According to BEEF-vdW, monoclinic nickel diphosphide has a theoretical bandgap energy of 0.45 eV. Measurements on NiP2 (C2/c) find an optical gap of 0.73 eV (298 K). According to HSE06 hybrid DFT, TbSm2Cs3S6 (No. 12) (remark: 4f levels left out) has a theoretical bandgap energy of 2.99 eV. At the HISS level, W3Au (Pm-3n) shows a theoretical bandgap energy of 0.00 eV. At the r2SCAN meta-GGA level, Sr2ZnGe2 (C2/m) shows a theoretical bandgap energy of 0.00 eV. At the r²SCAN+rVV10 level, iron trialuminide (FeAl3) (No. 136) shows a theoretical bandgap energy of 0.25 eV. At the HSE06 hybrid DFT level, PaRh2Li3S6 (No. 12) shows a theoretical bandgap energy of 0.00 eV. At the HSE06 hybrid DFT level, AgPt(PO4)2 (P-1) shows a theoretical bandgap energy of 0.00 eV. At the HSE06 hybrid DFT level, C6H16Cl2GeN8 (C2/c) shows a theoretical bandgap energy of 4.37 eV.